First-principles data

## cubic TaHf3O in Pm-3m, cubic, +4.5% [110] uniaxial strain, lateral dimensions fixed
PET-OMat-S (machine-learned potential) results
lowest optical phonon frequency at Γ (imaginary shown as negative): 84.52 cm⁻¹